When PtPO2F6 (Cmmm) is calculated with rVV10, the unit cell volume (Z = 2) is 263.7 Å³.
When RuO₂H (#14) is calculated with r2SCAN, the unit cell volume is 131.8 Å³ and the number of atoms in the cell is 16.